DFT results

SrPdIn2Sn [I4mm]
functional: r2SCAN
minimum palladium–tin bond distance d_min: 2.65 Å
minimum palladium–indium bond distance d_min: 2.71 Å
minimum strontium–tin bond distance d_min: 3.46 Å

Mg4Pt2Au3 [C2/m]
functional: r2SCAN
interband part of Im ε(ω) at a photon energy of 0.5 eV: 67
interband part of Im ε(ω) at a photon energy of 0.75 eV: 45
interband part of Im ε(ω) at a photon energy of 1 eV: 35
interband part of Im ε(ω) at a photon energy of 1.25 eV: 27
interband part of Im ε(ω) at a photon energy of 1.5 eV: 22
interband part of Im ε(ω) at a photon energy of 2 eV: 12

La6RuIr2Cl3 [C2/m]
functional: r2SCAN+rVV10
minimum lanthanum–ruthenium bond distance d_min: 2.80 Å
minimum lanthanum–iridium bond distance d_min: 2.84 Å
minimum lanthanum–chlorine bond distance d_min: 3.20 Å

Sr2AgSbO6 [P2_1/c]
functional: r2SCAN+SOC
remark: The undoped crystal's own electrons and holes change the coefficient by 10 μV/K or more up to 10¹⁸ per cm³ at 900 K, and the second set's often at heavier doping and lower temperature too. Those values hang on the gap, and on giving electrons and holes the same relaxation time. r2SCAN usually makes a gap too narrow
intrinsic Seebeck coefficient along the direction of highest electrical conductivity at 900 K: -550 μV/K
Seebeck coeff. (intrinsic, 2nd most conductive direction, 900 K): 616 μV/K
Seebeck coefficient α without doping (third most conductive axis, T = 900 K): 811 μV/K

HgO2 [Pa-3], at 10 GPa
functional: BEEF-vdW
N(E) within ~0.4 eV of E_F: 0.251 states/eV per atom

Cs2LiInBi2 [Ibam]
functional: r2SCAN+rVV10
electron effective mass m_n* (density of states): 0.63 m_0
electron effective density of states (Nc) at 300 K: 1.2e+19 per cm³
energy separation to the next conduction band: 0.13 eV
effective mass of holes: 0.51 m_0
DOS effective mass m*_DOS (holes): 0.65 m_0
300 K effective density of valence-band states N_V: 1.3e+19 per cm³

CaGa2SnO6 [R-3], 119Sn Mössbauer effect
functional: r2SCAN
tin isomer shift referenced to SnO2 or CaSnO3: 0.21 mm/s
nuclear quadrupole splitting of Sn: -0.60 mm/s
V_zz at the Sn nucleus: 7.19 ×10²¹ V/m²
electric field gradient asymmetry η at the tin nucleus: 0.00

Zr2V2GeSi [P4mm]
functional: r2SCAN
density of states at the Fermi level: 0.43 per eV per atom

PtAg3 [P-6m2]
functional: r2SCAN
real part ε_1 of the complex permittivity for 633 nm light: -12
imaginary part of the dielectric function at 633 nm: 8.5

Na8GeAs4 [Fd-3m], arsenic vacancy (VAs), in the growth that favours it most
functional: r2SCAN with HSE06 band edges
formation energy E_f of the defect with charge +2 for a Fermi level at the top of the valence band: 0.39 eV
formation energy E_f of the defect with charge +1 for a Fermi level at the top of the valence band: 0.52 eV
formation energy E_f of the defect with charge 0 for a Fermi level at the top of the valence band: 1.20 eV

NbPd3Pt4 [I4/mmm]
functional: r2SCAN
volume per atom: 15.3 Å³/atom

BeAl2SiN4 [I-42m], (102) slab, BeAl2SiN4 termination above BeAl2SiN4
functional: r2SCAN
E_surf: 2.58 J m-2